Simulation summary

Q: What does r2SCAN give for CsRbSeO3 (P-3m1, No. 164)?
A: The hole effective mass in the ab plane is 10 m0 and the hole effective mass along c is 1.9 m0.